r2SCAN+rVV10 run on Cs₂NdCl₅ [Pnma] finished: unit cell volume (32 atoms) = 1098 Å³, volume per atom = 34.30 Å³
r2SCAN run on SrRu2Si [P21/m] finished: unit cell volume (Z = 20) = 1771 Å³
MACE-MPA-0 (machine-learned potential) run on GeO₂ [C2/c] finished: unit cell volume (48 atoms) = 657.5 Å³, volume per atom = 13.70 Å³
r2SCAN run on La₂Ir₂Sn [C2/c] finished: unit cell volume (Z = 4) = 474.8 Å³
r2SCAN+rVV10 run on Ba₂Ni₂Ga [R3̄m] finished: unit cell volume (hexagonal axes) = 419.8 Å³, number of atoms in the cell = 15, volume per atom = 27.99 Å³
PET-OMat-S (machine-learned potential) run on AgAlS2 [Pna21] finished: unit cell volume (16 atoms) = 347.4 Å³
PBEsol run on Cd₂SiO₄ [I4̄2d] finished: unit cell volume = 384.9 Å³, number of atoms in the cell = 28
rev-vdW-DF2 run on Nb₅Te₂ [I4/mmm] finished: unit cell volume (14 atoms) = 293.4 Å³